Simulation summary

## Mg2Au2Ga [Immm]
r²SCAN results
remark: doubtful
b lattice parameter: 5.585 Å